{"formula": "Ba5Ca3Nb9O27", "sg": "R3", "case": "compare: mixture", "xc": "BEEF-vdW against the same mixture relaxed again", "formation energy from competing phases (BEEF-vdW) [meV per atom]": 47}